Task: estimate the r²SCAN+rVV10 result for BiAgRb$_{2}$I$_{6}$ [P-3].
Answer: total spin moment 0.00 μB/formula unit

Task: estimate the r2SCAN meta-GGA result for Sc3TiO6 [R-3] (remark: the magnetic order is undecided).
Answer: total magnetic moment 1.0 μB/formula unit

Task: estimate the r²SCAN+U result for Sr16Sc7GaW8O48 [P-1] (remark: the magnetic order is undecided).
Answer: net moment 8.0 μB/formula unit

Task: estimate the r²SCAN+rVV10 result for CsOs2O6 [Fd-3m].
Answer: net magnetic moment per formula unit 0.00 μB

Task: estimate the r2SCAN meta-GGA result for Ruddlesden-Popper Al$_{2}$La$_{2}$SrO$_{7}$ [I4/mmm].
Answer: total magnetic moment 0.00 μB per formula unit

Q: What does r²SCAN+rVV10 give for MgSiI$_{4}$ [P2/c]?
A: The magnetic moment is 0.00 μB per formula unit.

Task: estimate the r2SCAN meta-GGA result for Zr4C3 [Pm-3m].
Answer: net moment per formula unit 0.00 μB

Q: What does r2SCAN meta-GGA give for Sr$_{2}$NaO [Cmme]?
A: The total magnetic moment per formula unit is 0.00 μB.

Task: estimate the r2SCAN meta-GGA result for AlAuBeO$_{3}$ [R3m].
Answer: total magnetic moment 0.00 μB per formula unit

Q: What does MS2 give for cubanite (CuFe2S3) [Pnma] (remark: in its own antiferromagnetic order)?
A: The total magnetic moment is 0.00 μB/formula unit.

Q: What does r2SCAN meta-GGA give for Sc2S3 [Fddd]?
A: The net magnetic moment per formula unit is 0.00 μB.

Q: What does r2SCAN meta-GGA give for Be$_{2}$IrRuLa [I4mm]?
A: The total magnetic moment per formula unit is 0.00 μB.

Q: What does DFT (PBEsol) give for OsCoTi$_{3}$ [I4mm]?
A: The magnetic moment is 0.00 μB/formula unit.

Task: estimate the HISS result for MnGe$_{4}$S$_{5}$ [I4] (remark: not the ground state).
Answer: total spin moment 5.0 μB per formula unit

Task: estimate the r²SCAN+U result for MnBaO$_{3}$ [Pm-3m].
Answer: magnetic moment per formula unit 0.00 μB

Q: What does r2SCAN meta-GGA give for Ga$_{3}$PdGd$_{6}$ [Amm2] (remark: the magnetic order is undecided)?
A: The total spin moment per formula unit is 48.01 μB.